Task: estimate the r2SCAN result for rhombohedral MgHf2Rh4Sn in R-3m.
Answer: logarithmic derivative of the magnetic moment with respect to volume 6.36 and bulk modulus under hydrostatic loading 181 GPa

Q: What does r²SCAN+U give for triclinic Ti7W6O30 in P1?
A: The logarithmic derivative of the magnetic moment with respect to volume is 0.06 and the bulk modulus under hydrostatic loading is 92.5 GPa.

Q: What does r2SCAN give for Ca2IrO4 in I41/acd?
A: The logarithmic derivative of the magnetic moment with respect to volume is 0.20 and the bulk modulus under hydrostatic loading is 157 GPa.

Q: What does r2SCAN give for cubic Mn3Fe8Si5 in Pm-3m?
A: The logarithmic derivative of the magnetic moment with respect to volume is 2.00 and the bulk modulus under hydrostatic loading is 235 GPa.

Task: estimate the r2SCAN result for monoclinic Y4CoPt in C2/c.
Answer: logarithmic derivative of the magnetic moment with respect to volume 1.44 and bulk modulus under hydrostatic loading 53.9 GPa

Task: estimate the r2SCAN result for tetragonal FeAgZn2 in P4/mmm.
Answer: logarithmic derivative of the magnetic moment with respect to volume 0.68 and bulk modulus under hydrostatic loading 116 GPa

Q: What does r²SCAN+rVV10 give for monoclinic Ba6IrO2 in C2/c?
A: The logarithmic derivative of the magnetic moment with respect to volume is -1.04 and the bulk modulus under hydrostatic loading is 9.5 GPa.

Task: estimate the r2SCAN result for hexagonal CaZr2Zn6 in P6/mmm.
Answer: logarithmic derivative of the magnetic moment with respect to volume 0.42 and bulk modulus under hydrostatic loading 87.1 GPa

Task: estimate the r2SCAN result for Sc4Ag in C2/m.
Answer: logarithmic derivative of the magnetic moment with respect to volume -0.59 and bulk modulus under hydrostatic loading 61.3 GPa

Q: What does r2SCAN give for hexagonal Ta2Mn3Ge in P63/mmc?
A: The logarithmic derivative of the magnetic moment with respect to volume is 2.26 and the bulk modulus under hydrostatic loading is 181 GPa.

Task: estimate the r2SCAN result for EuAg4In8 in I4/mmm.
Answer: logarithmic derivative of the magnetic moment with respect to volume 0.00 and bulk modulus under hydrostatic loading 59.9 GPa

Task: estimate the r2SCAN result for face-centered cubic cobalt.
Answer: logarithmic derivative of the magnetic moment with respect to volume 0.45 and bulk modulus under hydrostatic loading 209 GPa
Experiment gives it a bulk modulus of 187 GPa (fcc).

Q: What does r2SCAN give for tetragonal BaSr12 in I4/m?
A: The logarithmic derivative of the magnetic moment with respect to volume is -0.03 and the bulk modulus under hydrostatic loading is 11.7 GPa.

Q: What does r²SCAN+rVV10 give for monoclinic V3O2Te4 in C2/m?
A: The logarithmic derivative of the magnetic moment with respect to volume is 0.13.

Q: What does r2SCAN give for monoclinic NiCoS4 in P21/c?
A: The logarithmic derivative of the magnetic moment with respect to volume is 0.69 and the bulk modulus under hydrostatic loading is 103 GPa.

Q: What does r2SCAN give for HfMnRu2 in P4/mmm?
A: The logarithmic derivative of the magnetic moment with respect to volume is 0.71 and the bulk modulus under hydrostatic loading is 201 GPa.